cubic ZrPtBa₂O₆ (space group Fm-3m, #225), O vacancy by r2SCAN with HSE06 band edges (remark: further charges may be stable) -> zero phonon line (electron capture at charge +1) 2.17 eV, relaxation energy (electron capture at charge +1) 0.83 eV, mean phonon energy (electron capture at charge +1) 54 meV, lower bound on the Huang Rhys factor (electron capture at charge +1) 15.3, classical barrier to nonradiative capture (electron capture at charge +1) 0.54 eV, emission peak if radiative (electron capture at charge +1) 1.34 eV
alpha-aluminum trifluoride, interstitial Ta by HSE06 hybrid DFT -> zero phonon line (electron capture at charge +3) 5.80 eV, mean phonon energy (electron capture at charge +3) 41 meV
rhombohedral K₃B₆O₁₀Br (space group R3m, #160), Si atom occupying a B lattice site, site 9b, x/a = 0.25, y/b = 0.75, z/c = 0.34 by r2SCAN with HSE06 band edges -> zero phonon line (hole capture at charge -1) 4.87 eV, relaxation energy (hole capture at charge -1) 2.04 eV, mean phonon energy (hole capture at charge -1) 98 meV, lower bound on the Huang Rhys factor (hole capture at charge -1) 20.8, classical barrier to nonradiative capture (hole capture at charge -1) 0.98 eV, emission peak if radiative (hole capture at charge -1) 2.83 eV
wollastonite (monocalcium silicate) (space group P-1, #2), Li atom occupying a Ca lattice site, Wyckoff site 2i, x = 0.03, y = 0.25, z = 0.01 by r2SCAN with HSE06 band edges (remark: further charges may be stable) -> zero phonon line (electron capture at charge 0) 4.64 eV, relaxation energy (electron capture at charge 0) 1.31 eV, mean phonon energy (electron capture at charge 0) 69 meV, lower bound on the Huang Rhys factor (electron capture at charge 0) 18.9, classical barrier to nonradiative capture (electron capture at charge 0) 2.12 eV, emission peak if radiative (electron capture at charge 0) 3.33 eV
Cs3B6H12Se4Br (space group P63mc), H vacancy, site 6c at 0.43 0.57 0.8 by r2SCAN with HSE06 band edges -> zero phonon line (electron capture at charge +1) 3.49 eV, relaxation energy (electron capture at charge +1) 1.08 eV, mean phonon energy (electron capture at charge +1) 55 meV, classical barrier to nonradiative capture (electron capture at charge +1) 1.35 eV, emission peak if radiative (electron capture at charge +1) 2.41 eV, emission width at 300 K (electron capture at charge +1) 0.65 eV
monazite-type strontium selenate, native Sr interstitial by r2SCAN with HSE06 band edges (remark: further charges may be stable) -> zero phonon line (hole capture at charge 0) 3.04 eV, relaxation energy (hole capture at charge 0) 1.74 eV, mean phonon energy (hole capture at charge 0) 24 meV, lower bound on the Huang Rhys factor (hole capture at charge 0) 72.5, classical barrier to nonradiative capture (hole capture at charge 0) 0.24 eV, emission peak if radiative (hole capture at charge 0) 1.30 eV
rhombohedral DyRbO₂ (space group R-3m, #166), C atom occupying an O lattice site by r2SCAN with HSE06 band edges (remark: further charges may be stable) -> zero phonon line (electron capture at charge +1) 2.98 eV
orthorhombic NiAgSbS₃ (space group P2₁2₁2₁, #19), Ni-on-Sb antisite defect by r2SCAN with HSE06 band edges -> zero phonon line (hole capture at charge -1) 0.95 eV, relaxation energy (hole capture at charge -1) 0.14 eV, mean phonon energy (hole capture at charge -1) 16 meV, lower bound on the Huang Rhys factor (hole capture at charge -1) 8.8, classical barrier to nonradiative capture (hole capture at charge -1) 1.12 eV, emission peak if radiative (hole capture at charge -1) 0.81 eV
rhombohedral Ga₃O₇P (space group R3m, #160), F atom occupying an O lattice site, site 9b, x/a = 0.21, y/b = 0.79, z/c = 0.77 by r2SCAN with HSE06 band edges -> zero phonon line (hole capture at charge 0) 4.86 eV, relaxation energy (hole capture at charge 0) 1.81 eV, mean phonon energy (hole capture at charge 0) 57 meV, lower bound on the Huang Rhys factor (hole capture at charge 0) 31.9, classical barrier to nonradiative capture (hole capture at charge 0) 1.28 eV, emission peak if radiative (hole capture at charge 0) 3.04 eV
cubic Y₂(CO₃)₃ (diyttrium tricarbonate) (space group I2₁3, #199), La atom occupying an Y lattice site by r2SCAN with HSE06 band edges -> zero phonon line (hole capture at charge -2) 6.20 eV, relaxation energy (hole capture at charge -2) 3.33 eV, mean phonon energy (hole capture at charge -2) 52 meV, emission peak if radiative (hole capture at charge -2) 2.87 eV, emission width at 300 K (hole capture at charge -2) 1.12 eV
zinc-blende carborundum, Zn atom occupying a Si lattice site by DD-RSH-CAM -> zero phonon line (electron capture at charge 0) 1.44 eV, relaxation energy (electron capture at charge 0) 0.32 eV, mean phonon energy (electron capture at charge 0) 66 meV, lower bound on the Huang Rhys factor (electron capture at charge 0) 4.8, classical barrier to nonradiative capture (electron capture at charge 0) 1.00 eV, emission peak if radiative (electron capture at charge 0) 1.12 eV
orthorhombic TaRhSr₄O₈ (space group Cmmm, #65), O vacancy, Wyckoff site 4i, x = 0, y = 0.16, z = 0 by r2SCAN with HSE06 band edges (remark: further charges may be stable) -> zero phonon line (electron capture at charge +1) 2.04 eV, relaxation energy (electron capture at charge +1) 0.79 eV, mean phonon energy (electron capture at charge +1) 45 meV, lower bound on the Huang Rhys factor (electron capture at charge +1) 17.5, classical barrier to nonradiative capture (electron capture at charge +1) 0.50 eV, emission peak if radiative (electron capture at charge +1) 1.26 eV
PbZrO3 (space group Pbam), Fe on Zr's site by HSE06 hybrid DFT -> zero phonon line (hole capture at charge -2) 2.48 eV, relaxation energy (hole capture at charge -2) 1.02 eV, mean phonon energy (hole capture at charge -2) 65 meV, lower bound on the Huang Rhys factor (hole capture at charge -2) 15.7, classical barrier to nonradiative capture (hole capture at charge -2) 0.52 eV, emission peak if radiative (hole capture at charge -2) 1.46 eV
Ba2MgSi2O7 (space group C2/c), Ba on Mg's site by r2SCAN with HSE06 band edges -> zero phonon line (electron capture at charge +1) 5.16 eV, relaxation energy (electron capture at charge +1) 1.37 eV, mean phonon energy (electron capture at charge +1) 62 meV, lower bound on the Huang Rhys factor (electron capture at charge +1) 22.0, classical barrier to nonradiative capture (electron capture at charge +1) 2.62 eV, emission peak if radiative (electron capture at charge +1) 3.79 eV
HfO2 (space group Pca21), Y on Hf's site by r2SCAN with HSE06 band edges -> zero phonon line (electron capture at charge 0) 5.28 eV, relaxation energy (electron capture at charge 0) 1.11 eV, mean phonon energy (electron capture at charge 0) 52 meV, lower bound on the Huang Rhys factor (electron capture at charge 0) 21.2, classical barrier to nonradiative capture (electron capture at charge 0) 3.92 eV, emission peak if radiative (electron capture at charge 0) 4.17 eV
tetragonal Li₃NaSiO₄ (space group I4₁/a, #88), Si-on-Li antisite defect, 16f lattice site located at 0.03, 0.09, 0.56 by r2SCAN with HSE06 band edges (remark: further charges may be stable) -> zero phonon line (hole capture at charge +1) 3.61 eV, relaxation energy (hole capture at charge +1) 2.06 eV, mean phonon energy (hole capture at charge +1) 62 meV, lower bound on the Huang Rhys factor (hole capture at charge +1) 33.1, classical barrier to nonradiative capture (hole capture at charge +1) 0.29 eV, emission peak if radiative (hole capture at charge +1) 1.55 eV
Al4B6O15 (space group R3), interstitial Al by r2SCAN with HSE06 band edges (remark: further charges may be stable) -> zero phonon line (electron capture at charge +3) 4.33 eV, relaxation energy (electron capture at charge +3) 2.22 eV, mean phonon energy (electron capture at charge +3) 48 meV, lower bound on the Huang Rhys factor (electron capture at charge +3) 46.2, classical barrier to nonradiative capture (electron capture at charge +3) 0.50 eV, emission peak if radiative (electron capture at charge +3) 2.12 eV
chalcopyrite AGS, S vacancy by r2SCAN with HSE06 band edges -> zero phonon line (hole capture at charge -1) 1.73 eV, relaxation energy (hole capture at charge -1) 0.30 eV, mean phonon energy (hole capture at charge -1) 27 meV, lower bound on the Huang Rhys factor (hole capture at charge -1) 11.2, classical barrier to nonradiative capture (hole capture at charge -1) 1.69 eV, emission peak if radiative (hole capture at charge -1) 1.43 eV
monoclinic GaTe (space group C2/m), interstitial H by r2SCAN+rVV10 with HSE06 band edges -> zero phonon line (hole capture at charge 0) 1.31 eV, relaxation energy (hole capture at charge 0) 0.20 eV, mean phonon energy (hole capture at charge 0) 19 meV, lower bound on the Huang Rhys factor (hole capture at charge 0) 10.5, classical barrier to nonradiative capture (hole capture at charge 0) 1.58 eV, emission peak if radiative (hole capture at charge 0) 1.11 eV
Ga2SbP (space group I-42d), interstitial H by r2SCAN with HSE06 band edges -> zero phonon line (hole capture at charge 0) 1.10 eV, relaxation energy (hole capture at charge 0) 0.32 eV, mean phonon energy (hole capture at charge 0) 116 meV, classical barrier to nonradiative capture (hole capture at charge 0) 0.48 eV, emission peak if radiative (hole capture at charge 0) 0.78 eV, emission width at 300 K (hole capture at charge 0) 0.46 eV
GaF3 (space group R-3c), Mg on Ga's site by r2SCAN with HSE06 band edges (remark: further charges may be stable) -> zero phonon line (electron capture at charge 0) 4.72 eV, relaxation energy (electron capture at charge 0) 2.22 eV, mean phonon energy (electron capture at charge 0) 42 meV, lower bound on the Huang Rhys factor (electron capture at charge 0) 53.1, classical barrier to nonradiative capture (electron capture at charge 0) 0.71 eV, emission peak if radiative (electron capture at charge 0) 2.51 eV
cubic IrPS (space group P2₁3, #198), Ir vacancy by r2SCAN with HSE06 band edges (remark: further charges may be stable) -> zero phonon line (hole capture at charge -1) 1.45 eV, relaxation energy (hole capture at charge -1) 0.16 eV, mean phonon energy (hole capture at charge -1) 35 meV, lower bound on the Huang Rhys factor (hole capture at charge -1) 4.5, classical barrier to nonradiative capture (hole capture at charge -1) 2.68 eV, emission peak if radiative (hole capture at charge -1) 1.29 eV
orthorhombic PdCaP₂O₇ (space group Imma, #74), native Pd interstitial by r2SCAN with HSE06 band edges (remark: further charges may be stable) -> zero phonon line (electron capture at charge +1) 1.36 eV, relaxation energy (electron capture at charge +1) 0.69 eV, classical barrier to nonradiative capture (electron capture at charge +1) 0.17 eV, emission peak if radiative (electron capture at charge +1) 0.67 eV
AgGaGeS4 (space group I-4), F on S's site by r2SCAN with HSE06 band edges -> zero phonon line (electron capture at charge 0) 1.65 eV, relaxation energy (electron capture at charge 0) 1.09 eV, mean phonon energy (electron capture at charge 0) 29 meV, classical barrier to nonradiative capture (electron capture at charge 0) 0.07 eV
monoclinic ordered Mg₀.₅Zn₀.₅Se (space group Cm, #8), Zn vacancy, Wyckoff site 2a, x = 0.75, y = 0, z = 0.25 by r2SCAN+rVV10 with HSE06 band edges -> zero phonon line (electron capture at charge -1) 1.39 eV, relaxation energy (electron capture at charge -1) 0.48 eV, mean phonon energy (electron capture at charge -1) 22 meV, lower bound on the Huang Rhys factor (electron capture at charge -1) 21.5, classical barrier to nonradiative capture (electron capture at charge -1) 0.44 eV, emission peak if radiative (electron capture at charge -1) 0.91 eV
monoclinic Se₂S (space group C2, #5), interstitial H by r2SCAN+rVV10 with HSE06 band edges -> zero phonon line (hole capture at charge -1) 1.09 eV, relaxation energy (hole capture at charge -1) 0.38 eV, mean phonon energy (hole capture at charge -1) 21 meV, classical barrier to nonradiative capture (hole capture at charge -1) 0.33 eV, emission peak if radiative (hole capture at charge -1) 0.71 eV, emission width at 300 K (hole capture at charge -1) 0.34 eV
monoclinic SiSe₂ (silicon(IV) selenide) (space group P2₁/c, #14), native Si interstitial by r2SCAN+rVV10 with HSE06 band edges -> zero phonon line (electron capture at charge +1) 2.16 eV, relaxation energy (electron capture at charge +1) 0.52 eV, mean phonon energy (electron capture at charge +1) 31 meV, lower bound on the Huang Rhys factor (electron capture at charge +1) 16.4, classical barrier to nonradiative capture (electron capture at charge +1) 1.31 eV, emission peak if radiative (electron capture at charge +1) 1.65 eV
triclinic LiNaB₂N₂H₁₀ (space group P-1, #2), H vacancy, Wyckoff site 2i, x = 0.47, y = 0.59, z = 0.62 by r2SCAN with HSE06 band edges (remark: further charges may be stable) -> zero phonon line (hole capture at charge 0) 3.50 eV, relaxation energy (hole capture at charge 0) 1.86 eV, mean phonon energy (hole capture at charge 0) 98 meV, classical barrier to nonradiative capture (hole capture at charge 0) 0.36 eV, emission peak if radiative (hole capture at charge 0) 1.64 eV, emission width at 300 K (hole capture at charge 0) 1.03 eV
ilmenite-type ZnTiO3 (space group R-3), Nb on Ti's site by DD-RSH-CAM -> zero phonon line (hole capture at charge 0) 4.41 eV, relaxation energy (hole capture at charge 0) 1.16 eV, mean phonon energy (hole capture at charge 0) 76 meV, lower bound on the Huang Rhys factor (hole capture at charge 0) 15.4, classical barrier to nonradiative capture (hole capture at charge 0) 2.26 eV, emission peak if radiative (hole capture at charge 0) 3.24 eV
cubic ordered Mg₀.₇₅Hg₀.₂₅S (space group P-43m, #215), S vacancy by r2SCAN with HSE06 band edges (remark: further charges may be stable) -> zero phonon line (hole capture at charge +1) 1.95 eV, relaxation energy (hole capture at charge +1) 1.42 eV, mean phonon energy (hole capture at charge +1) 15 meV, lower bound on the Huang Rhys factor (hole capture at charge +1) 92.6, classical barrier to nonradiative capture (hole capture at charge +1) 0.05 eV
cubic La₂BaO₄ (space group Fd-3m, #227), native O interstitial by r2SCAN with HSE06 band edges -> zero phonon line (hole capture at charge -1) 2.57 eV, relaxation energy (hole capture at charge -1) 2.14 eV, mean phonon energy (hole capture at charge -1) 25 meV, lower bound on the Huang Rhys factor (hole capture at charge -1) 84.4, classical barrier to nonradiative capture (hole capture at charge -1) 0.02 eV
orthorhombic LaAlO₃ (lanthanum aluminum oxide) (space group Cmcm, #63), Al-on-La antisite defect, 8e Wyckoff site, (x, y, z) = (0.33, 0, 0) by r2SCAN with HSE06 band edges -> zero phonon line (electron capture at charge +1) 4.78 eV, relaxation energy (electron capture at charge +1) 1.32 eV, mean phonon energy (electron capture at charge +1) 56 meV, lower bound on the Huang Rhys factor (electron capture at charge +1) 23.6, classical barrier to nonradiative capture (electron capture at charge +1) 2.26 eV, emission peak if radiative (electron capture at charge +1) 3.46 eV